r2SCAN+U run on Na3Li3CoF8 [C2/m, no. 12] finished: net magnetic moment per formula unit = 0.00 μB
PBE+U run on Y4Fe2TiO10 [I4/mmm] finished: total magnetic moment = 0.00 μB per formula unit
HSEsol run on CuZn2GaTe4 [I-42m] finished: net moment = 0.00 μB/formula unit
PBE+U run on Sr3BiNiO6 [C2/c, no. 15] (remark: another spin order may be lower) finished: net moment = 1.00 μB per formula unit
DFT (r2SCAN) run on Ti3NbC4 [R-3m, no. 166] finished: net magnetic moment per formula unit = 0.00 μB
r2SCAN+U+rVV10 run on MgVI6 [R-3m, no. 166] finished: net moment per formula unit = 0.00 μB
DFT (r2SCAN) run on BaLaPt2Si2 [P21] finished: magnetic moment = 0.00 μB/formula unit
DFT (r2SCAN) run on C14 ZrMn2 [P63/mmc] (remark: other calculations of this phase find no net moment) finished: magnetic moment = 2.09 μB/formula unit
r2SCAN+U run on MnF2 [P21/c, no. 14] finished: net magnetic moment = 0.00 μB/formula unit
revPBE run on half-Heusler MnPdSb finished: total spin moment per formula unit = 4.10 μB
DFT-PBEsol run on LaGdY10 [Cm, no. 8] (remark: another spin order may be lower) finished: total spin moment = 7.85 μB per formula unit
DFT (r2SCAN) run on Ti2Ru4SnGe [P4/mmm, no. 123] finished: net magnetic moment = 0.00 μB per formula unit
DFT (r2SCAN) run on AgAs2O6 [C2/m, no. 12] finished: total magnetic moment = 0.00 μB/formula unit
DFT-PBEsol run on La6In2O [Fm-3m, no. 225] finished: magnetic moment per formula unit = 0.00 μB
DFT (r2SCAN) run on LaMg4Pd [Pmma, no. 51] finished: magnetic moment = 0.00 μB per formula unit
r2SCANh run on Ga31BiAs8P24 [R3m, no. 160] finished: magnetic moment = 0.00 μB/formula unit
DFT (r2SCAN) run on Sc7ZrNb2N10 [R-3m] finished: net magnetic moment = 0.00 μB per formula unit
hybrid DFT (HSE06) run on MnAl2 [Fddd] (remark: another spin order may be lower) finished: magnetic moment = 2.47 μB per formula unit
r2SCAN+rVV10 run on spinel CdSc2Se4 finished: net magnetic moment = 0.00 μB per formula unit
DFT (r2SCAN) run on Rb2PH2 [Imm2, no. 44] finished: net magnetic moment per formula unit = 0.00 μB
DFT (LDA) run on CeOF [P63/mmc, no. 194] (remark: another spin order may be lower) finished: magnetic moment = 1.00 μB per formula unit
r2SCAN+rVV10 run on LiF·3H2O [P6322] finished: total magnetic moment = 0.00 μB/formula unit
r2SCAN+rVV10 run on KLi2Be3P3 [P21/m] finished: magnetic moment = 0.00 μB per formula unit
r2SCAN+rVV10 run on Cs2KCuF6 [Fm-3m, no. 225] (remark: other calculations of this phase find no net moment) finished: magnetic moment per formula unit = 2.0 μB